DFT results

[r2SCAN meta-GGA] La2Cu (I4/mmm): states at the Fermi level = 0.98 per eV per atom
[DFT-LDA] orthorhombic SnAu2SrS4 (I222) (remark: doubtful: it includes the strain energy of another functional's geometry): formation energy = -0.7 eV per atom
[r2SCAN meta-GGA] cubic AgCu4Mg (F-43m): mean Bader basin volume (Mg) = 5.9 Å³, mean Bader basin volume (Cu) = 14.2 Å³, mean Bader basin volume (Ag) = 19.4 Å³
[r2SCAN+rVV10] CH/PtSe2 van der Waals heterostructure: binding energy = 14.0 meV/Å², spacing = 2.79 Å, interface dipole = -0.145 eV
[r2SCAN meta-GGA] orthorhombic Sc5AsS4 (Immm): plasma energy = 5.4 eV, root mean square Fermi speed = 0.66 ×10⁶ m/s, states of both spins at Fermi level = 0.47 per eV per atom, electron phonon coupling lambda = 0.62, transport electron phonon coupling = 0.85, phonon energy below which half of the transport coupling lies = 17 meV
[r2SCAN meta-GGA] orthorhombic InCoMg2 (Cmcm): elastic constant (C11) = 93.6 GPa, elastic constant (C12) = 66.2 GPa, elastic constant (C13) = 24.8 GPa, elastic constant (C22) = 116 GPa, elastic constant (C23) = 14.2 GPa, elastic constant (C33) = 93.7 GPa
[HSE06 hybrid DFT] C13H16O2 (P-1): calculated band gap = 3.7 eV
[r2SCAN shifted to the HSE06 gap] Rb2WF8 (Imm2): onset of direct absorption at 1 per μm = 5.90 eV, calculated onset above band gap = 0.49 eV, onset of direct absorption at 10 per μm = 6.54 eV, direct absorption at 589 nm = 0.00 per μm, efficiency of an ideal solar cell 0.5 μm thick by direct absorption = 0.0 %
[r2SCAN+rVV10 and HSE06] orthorhombic europium dichloride (Pnma): electronic permittivity = 3.44, ionic permittivity = 6.85, refractive index = 1.85, birefringence = 0.010, reflectance below the gap = 0.090, electronic polarisability = 7.87 Å³ per formula unit
[r2SCAN meta-GGA] tetragonal GaMn2Ti5 (I4/mmm): mean field temperature = 606 K
[HSE06 hybrid DFT] NiIr2S4 (Fd-3m): calculated band gap = 0.6 eV
[r2SCAN+rVV10] tetragonal GaZnBa4 (P4/mmm): reflectance (450 nm) = 44 %, reflectance (550 nm) = 56 %, reflectance (633 nm) = 55 %, reflectance (650 nm) = 54 %
[HSE06 hybrid DFT] Li3InAl2S6 (I-4), on the lattice of Li3InAl2Se6: calculated smallest direct gap = 3.820 eV
[r2SCAN meta-GGA] orthorhombic dicalcium silicide: electron mass (along b) = 0.14 m_e, electron mass (along a) = 0.65 m_e, electron mass (along c) = 0.73 m_e
[r2SCAN meta-GGA] olivine lithium magnesium phosphate: mean phonon frequency (Li) = 335 cm-1, mean phonon frequency (Mg) = 318 cm-1, mean phonon frequency (P) = 652 cm-1, mean phonon frequency (O) = 523 cm-1
[HSE06 hybrid DFT] Zr2Ge, (100) film, about 10 Å thick, with Sc for the outermost Zr: calculated band gap = 0.0 eV
[HSE06 hybrid DFT] triclinic HfNa2Si2O7 (P-1), interstitial H: transition level above valence band (+1/-1) = 4.45 eV, transition level below conduction band (+1/-1) = 2.03 eV
[r2SCAN+rVV10] Ca3TeS2 (P-3m1), at 300 K: lattice thermal conductivity = 6.6 W/(m K), isotopically pure lattice thermal conductivity = 6.9 W/(m K), lattice thermal conductivity in 100 nm grains = 4.5 W/(m K), lattice thermal diffusivity = 4.3 mm²/s, isochoric heat capacity = 1.52 MJ/(m³ K), heat capacity weighted anharmonic linewidth percent of frequency = 0.99
[r2SCAN meta-GGA] Nb4W3 (R-3m): states at Fermi level with spin-orbit coupling = 0.81 per eV per atom, cohesive energy with spin-orbit coupling = 6.92 eV/atom
[r2SCAN meta-GGA] 1T-zirconium(IV) sulfide: electronic permittivity by r2SCAN = 8.09; vs expt.: electronic permittivity = 9.23 (in the basal plane, infrared reflectivity)
[r2SCAN+D3(BJ)] PNO2F6 (C2/m), +1% biaxial strain in the (001) plane: energy relative to the unstrained cell = -0.328 meV/atom, mean in-plane stress, positive in tension = 0.393 GPa
[r2SCAN+rVV10] CuVO4 (Imma): shear modulus = 49.5 GPa, Young's modulus = 129 GPa, Poisson ratio = 0.30, density = 4.67 g/cm³, hydrostatic bulk modulus = 74.7 GPa, universal anisotropy index = 9.7
[r2SCAN + spin-orbit coupling] orthorhombic Sc2CaS4 (Pnma): r2SCAN gap with the coupling = 1.64 eV
[r2SCAN+U] monoclinic Fe4Be3Si3O12Se (P2): electrons per atom (filled shells, Se 4p) = 5.1, band centre from the valence band top (filled shells, Se 4p) = -2.27 eV